TaV3O6 (tantalum vanadium oxide) (space group R3) (double counting: following, bands: r2scan, kelvin: 600, wavelength: 633) was studied in r2SCAN+DMFT at 600 K with no U on the anions (remark: with a gap that is probably too wide), where its reflectance at a wavelength of 633 nm from dynamical mean-field theory equals 20 %, its DMFT absorption coefficient at 633 nm equals 9.0 per μm, its optical absorption edge of the insulator at α = 5 μm⁻¹ from dynamical mean-field theory equals 1.4 eV and its DMFT solar absorptance of a 200 nm film equals 70 %.